DFT results

compound & symmetry & functional & result \\
\hline
LiLaV$_{2}$O$_{7}$ & #119 & PBEsol & cell volume (22 atoms) 256.6 Å³ \\
Ta5NbN3 & Cm & PET-MAD-S 1.6 (machine-learned potential) & cell volume V (18 atoms) 240.7 Å³ \\
CsRbOsO$_{2}$F$_{4}$ & #8 & r2SCAN & volume of the unit cell 319.2 Å³; number of atoms in the cell 18 \\
VSSe & #8 & rev-vdW-DF2 & unit-cell volume 220.4 Å³; number of atoms in the cell 12 \\